DFT results

Au₅IrCr₂ [I4/mmm]
functional: PBEsol
remark: without LO-TO splitting
top zone-centre optical mode: 209 cm-1